## Mg2CoIrAs2 (Ibam)
r²SCAN results
mean Bader effective charge Q_B of Mg: 1.62 e
mean Bader effective charge Q_B of Co: -0.10 e
mean Bader effective charge Q_B of Ir: -1.09 e
mean Bader effective charge Q_B of As: -1.02 e

## Sn3Sb2Se6 (P-3)
r2SCAN+rVV10 results
mean Bader effective charge Q_B of Sn: 0.96 e
mean Bader effective charge Q_B of Sb: 0.91 e
mean Bader effective charge Q_B of Se: -0.78 e